Crystal  Symmetry  Method  Result
Ag2ClBr  No. 38  PET-MAD-S 1.6 (machine-learned potential)  unit cell volume (8 atoms) 177.3 Å³
TaNbN2  No. 187  PET-OMAD-S (machine-learned potential)  unit cell volume 42.62 Å³; number of atoms in the cell 4
Y2WN4  No. 70  PET-MAD-S 1.6+D3(BJ) (machine-learned potential)  unit cell volume (56 atoms) 827.8 Å³
ZnNiFeGaO5  No. 156  r2SCAN+U  unit cell volume (Z = 1) 95.40 Å³